{"compound": "AlAs₃Sr₃", "space_group": "Cmce, No. 64", "system": "substitutional cobalt impurity at the aluminum site (CoAl), in the growth that favours it most", "method": "r²SCAN+rVV10 with HSE06 band edges", "formation energy with Fermi level at valence band top (charge -3) [eV]": 5.52}
{"compound": "Mg30NiAlO32", "space_group": "P4/mmm", "method": "r²SCAN+U shifted to the HSE06 gap", "refractive index at long wavelengths": 1.71, "electronic permittivity": 2.91, "refractive index at 589 nm": 1.72, "birefringence at long wavelengths": 0.011, "birefringence at 589 nm": 0.014, "onset of direct absorption at 1 per μm [eV]": 5.73}
{"compound": "MgSc₄Zr", "space_group": "P4/mmm, No. 123", "method": "MACE-MPA-0 (machine-learned potential)", "energy of formation [eV per atom]": 0.01}
{"compound": "Au₇Cu₂Pd₂", "space_group": "Immm, No. 71", "method": "r2SCAN meta-GGA", "resistivity times mean free path along worst axis [×10⁻¹⁶ Ω m²]": 15.2}
{"compound": "LuMnSn₂", "space_group": "Pbam, No. 55", "method": "r2SCAN meta-GGA", "remark": "the magnetic order is undecided", "net moment [μB per atom]": 0.00}
{"compound": "C₁₃H₁₁CoNO₆", "space_group": "P-1, No. 2", "method": "HSE06 hybrid DFT", "theoretical band gap [eV]": 3.58}
{"compound": "Al₃HfLi₃Mg₂₄O₄₀Zn₈", "space_group": "P3, No. 143", "method": "r2SCAN meta-GGA", "density [g/cm³]": 4.52, "cohesive energy [eV/atom]": 5.00}
{"compound": "NbTeTi₂", "space_group": "P4/mmm, No. 123", "method": "r2SCAN meta-GGA", "resistivity times mean free path along worst axis [×10⁻¹⁶ Ω m²]": 22.8}
{"compound": "BiNbO₄", "space_group": "Cmc2₁, No. 36", "method": "MVS", "remark": "doubtful", "mean electron mass [electron masses]": 1.01}
{"compound": "Re₃Si", "space_group": "Fm-3m, No. 225", "method": "revTPSS", "theoretical band gap [eV]": 0.00}
{"compound": "P4/mmm FePt(101) on C2/c ZnSiO3(100)", "method": "r²SCAN+rVV10", "shortest distance across [Å]": 2.01, "interface dipole [eV]": 1.04}
{"compound": "Co₄Cr₃Ge₂", "space_group": "P-3m1, No. 164", "method": "HISS", "remark": "doubtful: the cell isn't fully relaxed", "density of states within about 0.2 eV of the Fermi level [states/eV per atom]": 0.354, "spin polarisation near the Fermi level [%]": 12.37, "largest spin moment on one atom [μB]": 3.784}
{"compound": "F₆PuRbTl", "space_group": "P-31c, No. 163", "method": "r²SCAN+U", "other spins edge below the valence band top [eV]": 0.76, "other spins edge above the conduction band bottom [eV]": 1.01}
{"compound": "indium zinc oxide glass (In₀.₈Zn₀.₂O₁.₄)", "method": "r²SCAN+rVV10", "remark": "a learned potential made the glass", "harmonic heat capacity (500 K) [J/(g K)]": 0.431, "harmonic heat capacity (600 K) [J/(g K)]": 0.442}
{"compound": "Cs₂Mo₄O₁₃", "space_group": "P-1, No. 2", "method": "r2SCAN meta-GGA", "mean electron mass [electron masses]": 23.00}
{"compound": "B₂Na₃O₆Sr", "space_group": "P-3m1, No. 164", "method": "r2SCAN meta-GGA", "interband ε2 (0.5 eV)": 0.00, "interband ε2 (0.75 eV)": 0.00, "interband ε2 (1 eV)": 0.27, "interband ε2 (1.25 eV)": 2.7, "interband ε2 (1.5 eV)": 1.5, "interband ε2 (2 eV)": 0.34}
{"compound": "Se₃TiV", "space_group": "R-3, No. 148", "method": "r2SCAN meta-GGA", "mean Bader charge (Ti) [e]": 1.68, "mean Bader charge (V) [e]": 1.29, "mean Bader charge (Se) [e]": -0.99}
{"compound": "GaInO₆Te", "space_group": "P-31c, No. 163", "method": "r2SCAN meta-GGA", "rms displacement along one axis at 0 K (In) [Å]": 0.032, "rms displacement along one axis at 0 K (Ga) [Å]": 0.036, "rms displacement along one axis at 0 K (Te) [Å]": 0.027, "rms displacement along one axis at 0 K (O) [Å]": 0.052}
{"compound": "Cs₂Pd₃S₄", "space_group": "P6₃/mmc, No. 194", "measured": "Cs2Pd3S4 (C2/m): density = 4.93 g/cm³ (pycnometry)", "method": "r²SCAN+rVV10", "energy above hull [meV/atom]": 10, "cohesive energy [eV/atom]": 3.91, "density [g/cm³]": 4.84}
{"compound": "SrLaMo2O8", "space_group": "I-4", "method": "r²SCAN+U", "Neel temperature [K]": 2.4, "mean field temperature [K]": 5.7, "Curie Weiss temperature [K]": -4.0}
{"compound": "Hf₀.₆₇Zr₀.₂₅Zn₀.₀₈Ox glass", "method": "r2SCAN meta-GGA", "remark": "a learned potential made the glass", "static dielectric constant": 20.472}
{"compound": "Cs2NaScH6", "space_group": "Fm-3m", "system": "(110) surface, 12.5 Å film", "method": "DFT (PBEsol)", "surface electron affinity [eV]": 2.53}
{"compound": "Al4NAs2P", "space_group": "I-4", "method": "HSE06 hybrid DFT", "energy of formation [eV per atom]": -0.73}
{"compound": "MgHgO2", "space_group": "R-3m", "system": "interstitial Mg, in equilibrium with the phases into which the crystal would decompose", "method": "r²SCAN with HSE06 band edges", "formation energy with Fermi level at valence band top (charge +2) [eV]": 0.94}